Calculated properties

* MgSiTeO$_6$ (No. 163): r²SCAN volume of the unit cell 183.6 Å³, number of atoms in the cell 18